amorphous SrTiO3, H on O's site, mean over sites by HSE06 (remark: this method failed its lab check; a learned potential made the glass) → transition level above valence band (+1/0) 3.92 eV, transition level below conduction band (+1/0) 0.89 eV
rutile germania, N on the O site next to the H interstitial (N_O–H_i) by PBE0 (remark: N_O–H_i(+4) may not be converged) → transition level above valence band (+4/+1) 0.52 eV
orthorhombic CaHfS3 (calcium hafnium sulfide) in Pnma, Hf-on-Ca antisite defect (Hf_Ca) by r²SCAN with HSE06 band edges → transition level above valence band (+2/+1) 2.21 eV, transition level below conduction band (+2/+1) 0.13 eV, transition level above valence band (+1/0) 2.30 eV, transition level below conduction band (+1/0) 0.04 eV
tetragonal AlTaO4 (aluminum tantalate) in I41md, Ta-on-Al antisite defect (Ta_Al) by HSE06 → transition level above valence band (+2/+1) 3.33 eV, transition level below conduction band (+2/+1) 0.95 eV, transition level above valence band (+1/0) 3.51 eV, transition level below conduction band (+1/0) 0.76 eV, transition level above valence band (0/-1) 3.93 eV, transition level below conduction band (0/-1) 0.35 eV
triclinic AgZn3InS5 in P1, vacant In site (Va_In), site 1a at 0.5 0.74 0.2 by r²SCAN with HSE06 band edges (remark: further charges may be stable) → transition level above valence band (+2/+1) 0.14 eV, transition level below conduction band (+2/+1) 2.27 eV, transition level above valence band (+1/-1) 0.89 eV, transition level below conduction band (+1/-1) 1.52 eV, transition level above valence band (-2/-3) 1.72 eV, transition level below conduction band (-2/-3) 0.69 eV
wurtzite beryllium telluride, Ga on the Be site (Ga_Be) by HSE06 (remark: further charges may be stable) → transition level above valence band (+1/-1) 1.90 eV, transition level below conduction band (+1/-1) 1.01 eV
BiGa2S4 in P4/nnc, F on S's site by HSE06 → transition level above valence band (+1/-1) 2.20 eV, transition level below conduction band (+1/-1) 1.10 eV
beta-silicon nitride, Ag on the Si site (Ag_Si) by DD-RSH-CAM → transition level above valence band (+1/0) 0.65 eV, transition level below conduction band (+1/0) 6.26 eV, transition level above valence band (0/-1) 1.64 eV, transition level below conduction band (0/-1) 5.28 eV, transition level above valence band (-1/-2) 2.47 eV, transition level below conduction band (-1/-2) 4.45 eV
orthorhombic HgCd2S3 in Cmc21, vacant Cd site (Va_Cd) by HSE06 → transition level above valence band (+4/+2) 0.24 eV, transition level below conduction band (+4/+2) 1.37 eV, transition level above valence band (+2/0) 0.76 eV, transition level below conduction band (+2/0) 0.86 eV, transition level above valence band (0/-2) 0.94 eV, transition level below conduction band (0/-2) 0.67 eV
AlN (aluminum nitride), C on the N site next to Ti on the Al site (C_N–Ti_Al) by PBE0 (remark: C_N–Ti_Al(+4) may not be converged) → transition level above valence band (+4/+1) 0.39 eV
2H-molybdenum disulphide in P63/mmc, Se on the S site next to a vacant Mo site (Se_S–Va_Mo) by HSE06 → transition level above valence band (0/-1) 0.26 eV, transition level below conduction band (0/-1) 1.18 eV, transition level above valence band (-1/-2) 0.79 eV, transition level below conduction band (-1/-2) 0.65 eV
monoclinic InAl7N8 in Cm, N self-interstitial (N_i) by r²SCAN with HSE06 band edges → transition level above valence band (0/-1) 2.60 eV, transition level below conduction band (0/-1) 1.93 eV
tetragonal AgMg2InSe4 in I-42m, vacant Se site (Va_Se) by r²SCAN+rVV10 with HSE06 band edges (remark: further charges may be stable) → transition level above valence band (+2/0) 0.78 eV, transition level below conduction band (+2/0) 1.43 eV
orthorhombic ScAlN2 in Pmc21, H interstitial (H_i) by DD-RSH-CAM → transition level above valence band (+1/-1) 2.86 eV, transition level below conduction band (+1/-1) 1.84 eV
rhombohedral Cd5SeS4 in R3m, H interstitial (H_i) by r²SCAN+rVV10 with HSE06 band edges → transition level above valence band (+1/-1) 1.58 eV, transition level below conduction band (+1/-1) 0.13 eV
orthorhombic Mg3Nb2O8 in Cmce, W on the Nb site (W_Nb) by DD-RSH-CAM → transition level above valence band (-2/-3) 7.10 eV, transition level below conduction band (-2/-3) 0.85 eV
CuAu-ordered InAlAs2 in P-4m2, interstitial Al by r²SCAN+rVV10 with HSE06 band edges (remark: further charges may be stable) → transition level above valence band (+3/+2) 0.69 eV, transition level below conduction band (+3/+2) 0.84 eV, transition level above valence band (+1/0) 1.52 eV, transition level below conduction band (+1/0) 0.01 eV
rhombohedral Lu3ScO6 in R-3, Cr on the Sc site (Cr_Sc), site 3a at 0 0 0 by HSE06 → transition level above valence band (+2/+1) 0.24 eV, transition level below conduction band (+2/+1) 5.71 eV, transition level above valence band (+1/0) 1.57 eV, transition level below conduction band (+1/0) 4.38 eV, transition level above valence band (0/-1) 5.41 eV, transition level below conduction band (0/-1) 0.54 eV
triclinic Pr5Si2O8(SeO3)3F in P-1, vacant Si site (Va_Si), site 2i at 0.12 0.72 0.38 by r²SCAN with HSE06 band edges (remark: 4f levels left out) → transition level above valence band (-2/-4) 2.97 eV, transition level below conduction band (-2/-4) 2.61 eV
rhombohedral Y2ScInS6 in R3, vacant S site (Va_S), site 9b at 0.04 0.68 0.27 by DD-RSH-CAM (remark: further charges may be stable) → transition level above valence band (+2/0) 1.91 eV, transition level below conduction band (+2/0) 1.17 eV
HfSiO4 in I41/amd, B on Si's site next to Si on Hf's site by r2SCAN (remark: the host may rearrange around B_Si–Si_Hf(+2)) → transition level above valence band (+2/0) -0.17 eV
LaZnSbO in P4/nmm, Li on Zn's site by r²SCAN with HSE06 band edges (remark: Its formation energy is below zero at every Fermi level, so either the crystal takes up this defect in bulk, or a competing phase that would limit it isn't listed) → transition level above valence band (0/-1) 0.01 eV, transition level below conduction band (0/-1) 0.57 eV
α-Al2O3 in R-3c, Mg on Al's site next to Si on Al's site by r2SCAN (remark: some electrons of Mg_Al–Si_Al(-4) may be the host's own) → transition level above valence band (-2/-4) 7.36 eV
orthorhombic Mg2SiO4 (magnesium orthosilicate) in Cmc21, H interstitial (H_i) by DD-RSH-CAM → transition level above valence band (+1/-1) 5.60 eV, transition level below conduction band (+1/-1) 3.10 eV
monoclinic ZrSnF6 in P2/c, S on the F site (S_F), site 4g at 0.24 0.31 0.42 by r²SCAN+rVV10 with HSE06 band edges (remark: further charges may be stable) → transition level above valence band (+3/+1) 1.40 eV, transition level below conduction band (+3/+1) 3.63 eV, transition level above valence band (+1/0) 1.66 eV, transition level below conduction band (+1/0) 3.37 eV, transition level above valence band (0/-1) 1.94 eV, transition level below conduction band (0/-1) 3.09 eV
tetragonal Hf3ZrO8 in I-42m, Co on the Hf site (Co_Hf), site 4d at 0 0.5 0.25 by HSE06 (remark: further charges may be stable) → transition level above valence band (+3/+2) 1.23 eV, transition level below conduction band (+3/+2) 4.94 eV, transition level above valence band (+2/-1) 1.32 eV, transition level below conduction band (+2/-1) 4.85 eV, transition level above valence band (-1/-2) 1.96 eV, transition level below conduction band (-1/-2) 4.22 eV
TmAgSe2 in P212121, Se vacancy, site 4a at 0.23 0.58 0.73 by DD-RSH-CAM (remark: further charges may be stable; 4f levels left out) → transition level above valence band (+2/0) 1.03 eV, transition level below conduction band (+2/0) 1.26 eV
orthorhombic Rb2ZnH4 in Pnma, H self-interstitial (H_i) by HSE06 → transition level above valence band (+1/-1) 3.27 eV, transition level below conduction band (+1/-1) 1.92 eV
tetragonal WOF4 (tungsten oxytetrafluoride) in I4, Nb on the W site (Nb_W) by HSE06 → transition level above valence band (0/-1) 2.55 eV, transition level below conduction band (0/-1) 3.73 eV
rhombohedral KErO2 in R-3m, K-on-Er antisite defect (K_Er) by DD-RSH-CAM (remark: further charges may be stable; 4f levels left out) → transition level above valence band (-1/-2) 2.75 eV, transition level below conduction band (-1/-2) 4.59 eV
tetragonal Be2GeSiP4 in I-4, H interstitial (H_i) by HSE06 → transition level above valence band (+1/-1) 1.26 eV, transition level below conduction band (+1/-1) 0.32 eV
MgO in Fm-3m, Na on Mg's site next to interstitial H by r2SCAN → transition level above valence band (0/-2) 4.59 eV